First-principles data

- C$_{6}$H$_{8}$In$_{2}$O$_{4}$ (P-1): r²SCAN+D3(BJ) unit cell volume (20 atoms) 211.0 Å³, volume per atom 10.55 Å³
- Bi$_{2}$Cd (I4$_{1}$22): DFT (PBEsol) unit cell volume (12 atoms) 397.8 Å³, volume per atom 33.15 Å³
- Al6NP3Sb2 (P3m1): r2SCAN meta-GGA cell volume 257.2 Å³, number of formula units Z 1
- MoNb$_{2}$Ti (F-43m): r2SCAN meta-GGA unit cell volume (Z = 4) 270.5 Å³, volume per atom 16.91 Å³
- Rb$_{4}$Se$_{4}$Th (P-1): SevenNet-0 (machine-learned potential) volume of the unit cell (9 atoms) 371.0 Å³
- Al$_{2}$C$_{2}$NbZr$_{3}$ (P3m1): WC unit cell volume (Z = 1) 130.8 Å³
- CoGe$_{2}$Si$_{2}$Ti (R3m): AM05 volume of the unit cell (hexagonal axes) 272.1 Å³, number of formula units Z 3
- CsCl-type AuTm: AM05 conventional cell volume (Z = 1) 42.76 Å³
- HfSe$_{2}$ (P4$_{2}$/mnm): DFT (PBEsol) cell volume V (Z = 2) 151.5 Å³
- tetragonal BaTiO3 (P4mm): rev-vdW-DF2 unit cell volume (Z = 1) 66.18 Å³, volume per atom 13.24 Å³
- HfNiSn half-Heusler: DFT (PBEsol) unit cell volume (12 atoms) 219.7 Å³, volume per atom 18.31 Å³
- Ag$_{4}$Hg (Immm): HSE12 conventional cell volume (10 atoms) 184.7 Å³
- Cl$_{3}$Ti (Cmcm): DFT (PBE) conventional cell volume 496.0 Å³, number of atoms in the cell 16
- BO$_{6}$Sn$_{2}$V (P2$_{1}$/c): r²SCAN+rVV10 cell volume V 565.2 Å³, number of atoms in the cell 40, volume per atom 14.13 Å³
- Na3Y2ScTe6 (C2/m): r²SCAN+rVV10 volume of the unit cell 725.8 Å³, number of formula units Z 2
- BiF$_{2}$N$_{2}$Sb (C2/c): DFT-LDA cell volume 346.0 Å³, number of atoms in the cell 24
- Y3Sc2GaN6 (P3m1): PET-OMat-S (machine-learned potential) cell volume V (12 atoms) 153.7 Å³
- AsNaTe$_{2}$ (Cc): r²SCANh cell volume 524.0 Å³, number of atoms in the cell 16
- Ag$_{2}$Ni$_{5}$Pd$_{3}$ (C2): HSE06 hybrid DFT (remark: doubtful: the cell isn't fully relaxed) cell volume V 284.0 Å³, number of formula units Z 2
- Fe$_{7}$Ge$_{3}$ (R-3m): r²SCAN+rVV10 unit cell volume (hexagonal axes, 30 atoms) 363.6 Å³
- Cs$_{2}$MnO$_{4}$Rb (P2$_{1}$/m): r²SCAN+U volume of the unit cell (16 atoms) 358.2 Å³, volume per atom 22.39 Å³
- K2SrTa2O7 (I4/mmm): PET-MAD-S 1.6 (machine-learned potential) unit cell volume 345.5 Å³, number of atoms in the cell 24, volume per atom 14.39 Å³
- Cd3STe2 (Imm2): PBEsol+D3(BJ) volume of the conventional unit cell 361.5 Å³, number of formula units Z 2
- La7Co2In2 (Cmmm): r2SCAN meta-GGA volume of the conventional unit cell 687.7 Å³, number of atoms in the cell 22, volume per atom 31.26 Å³
- orthorhombic tridymite (O$_{2}$Si) (C222$_{1}$): non-SCC DFTB (tight binding) cell volume (24 atoms) 333.8 Å³
- Ni$_{5}$O$_{8}$ (R-3m): r²SCAN+U unit-cell volume (hexagonal axes) 399.8 Å³, number of formula units Z 3
- Ba$_{16}$O$_{23}$Pt$_{8}$Se (Amm2): r2SCAN meta-GGA unit-cell volume 1759 Å³, number of atoms in the cell 96, volume per atom 18.32 Å³
- Li$_{2}$O$_{3}$Rb (Imm2): vdW-DF2 volume of the unit cell (24 atoms) 359.0 Å³
- LaNiTi (Pnma): r2SCAN meta-GGA unit cell volume (Z = 4) 246.7 Å³
- C$_{2}$Fe$_{2}$Mn$_{5}$Zn (Immm): r2SCAN meta-GGA volume of the conventional unit cell 241.2 Å³, number of atoms in the cell 20, volume per atom 12.06 Å³
- CoMn$_{3}$Ni$_{2}$P$_{3}$ (Amm2): DFT (PBE) unit cell volume 206.1 Å³, number of formula units Z 2, volume per atom 11.45 Å³
- MgZn10Ga2 (Fmmm): r2SCAN meta-GGA unit cell volume (Z = 4) 810.7 Å³